Calculated properties

Task: estimate the DFT (PBEsol) result for Cu2CdSiS4 (Pmn21) (+1.5% uniaxial strain along [010], other dimensions held) (remark: without LO-TO splitting).
Answer: highest-frequency Γ mode without LO–TO splitting 503 cm-1

Q: What does r2SCAN with HSE06 band edges give for a Li-for-Ca substitution in CaAlO(BO3) (No. 37) (in the growth that favours it most) (remark: further charges may be stable)?
A: The defect formation energy ΔH_D,q (q = +1, E_F = E_V) is 2.28 eV, the defect formation energy ΔH_D,q (q = 0, E_F = E_V) is 2.27 eV and the defect formation energy ΔH_D,q (q = -1, E_F = E_V) is 4.47 eV.

Task: estimate the BLYP result for YRh2Zn3 intermetallic (No. 191).
Answer: density of states within about 0.2 eV of the Fermi energy 0.599 states/eV per atom

Task: estimate the DFT (r2SCAN) result for Na2TbWO4(PO4) (No. 73).
Answer: DOS effective mass m_d* of the conduction band 3.5 m_e, conduction band effective density of states N_c at 300 K 1.7e+20 cm^-3, energy separation to the next conduction band 0.00 eV, hole effective mass m_h* 12 m_e, effective hole mass for density of states calculations 11 m_e and effective density of states at the valence band edge at 300 K 8.9e+20 cm^-3